Compound & Space group & System & Functional & Result \\
\hline
Nb$_2$V$_4$N$_3$ & C2, #5 & - & r2SCAN & lowest zone-center optical phonon frequency (negative if imaginary) 164.5 1/cm \\
RbBr$_3$ (rubidium tribromide) & P$\bar{1}$, #2 & - & PET-OMAD-S (machine-learned potential) & lowest zone-center optical phonon frequency (negative if imaginary) 21.43 1/cm \\
InAlP$_2$ & R3m, #160 & ε$_{biax}$ = +3% in the (11$\bar{2}$0) plane & PBEsol & lowest zone-center optical phonon frequency (negative if imaginary) 48.63 1/cm \\
GaBP$_2$ & P$\bar{4}$m2, #115 & - & PBEsol & lowest zone-center optical phonon frequency (negative if imaginary) 161.1 1/cm; mean phonon thermal conductivity κ$_{ph}$ at a temperature of 300 K 79.17 W m⁻¹ K⁻¹; lattice contribution to the thermal conductivity normal to the c axis at 300 K 87.46 W m⁻¹ K⁻¹; c-axis κ$_{lat}$ at 300 K 62.60 W m⁻¹ K⁻¹; orientation-averaged phonon thermal conductivity at 300 K for isotopically pure material 86.60 W m⁻¹ K⁻¹ \\
HgCd$_3$O$_4$ & Pmmm, #47 & ε_[010] = -1.5%, uniaxial & r2SCAN & lowest zone-center optical phonon frequency (negative if imaginary) 72.03 1/cm \\
Rb2HgSnSe4 & I-42m & - & r2SCAN & lowest zone-center optical phonon frequency (negative if imaginary) 35.75 1/cm \\
Lu2Ga & I4/mmm & - & optPBE-vdW & lowest zone-center optical phonon frequency (negative if imaginary) 82.88 1/cm \\
Li2NaAuO & P4/mmm & - & PBEsol+D3 & lowest zone-center optical phonon frequency (negative if imaginary) 69.93 1/cm \\
SnC (tin carbide) & Imm2, #44 & - & PET-MAD-S 1.6 (machine-learned potential) & lowest zone-center optical phonon frequency (negative if imaginary) 116.9 1/cm \\
TiRh$_5$ & Cmmm, #65 & pressurized to 10 GPa & HSE06 & lowest zone-center optical phonon frequency (negative if imaginary) 146.0 1/cm \\
SeO2 & P42/mbc & -3% biaxial strain in the (001) plane & r2SCAN+D3(BJ) & lowest zone-center optical phonon frequency (negative if imaginary) 46.79 1/cm \\
Ge$_3$Se$_2$Te & C2/c, #15 & - & PET-MAD-S 1.6 (machine-learned potential) & lowest zone-center optical phonon frequency (negative if imaginary) -108.1 1/cm \\